First-principles data

Ti4WIn3 in P4/mmm by PET-OMat-S (machine-learned potential) -> lowest optical-branch frequency at the BZ center (negative for an imaginary mode) 68.31 cm⁻¹
elpasolite-type GaK2NaF6 in Fm-3m by PET-MAD-S 1.6 (machine-learned potential) -> ΔEf -3.12 eV/atom